Simulation summary

We ran r2SCAN on PtB [P63/mmc] and found that its enthalpy of formation is 0.07 eV per atom.

When rhombohedral BaC<sub>2</sub>O<sub>2</sub>N<sub>2</sub> (barium cyanate) [R-3, rhombohedral] is calculated with r²SCAN+rVV10, the enthalpy of formation is -1.41 eV per atom.

When monoclinic sodium copper zirconium sulfide (Na<sub>2</sub>Cu<sub>2</sub>ZrS<sub>4</sub>) [C2/m, monoclinic] is calculated with r2SCAN, the enthalpy of formation is -1.23 eV per atom.

We ran r²SCAN+rVV10 on Cs2LiBiBr6 [P-3m1] and found that its enthalpy of formation is -1.55 eV per atom.

When caesium magnesium bromide [P63/mmc, hexagonal] is calculated with r2SCAN, the enthalpy of formation is -1.90 eV per atom.

We ran PBE on monoclinic K<sub>2</sub>ZrF<sub>6</sub> (potassium hexafluorozirconate) [C2/c, monoclinic] and found that its enthalpy of formation is -3.39 eV per atom.

When beta-hafnium nitride iodide is calculated with r²SCAN+rVV10, the enthalpy of formation is -1.64 eV per atom.

We ran r2SCAN on tetragonal In<sub>2</sub>AlAs<sub>2</sub>Sb [I-4m2, tetragonal] and found that its enthalpy of formation is -0.36 eV per atom.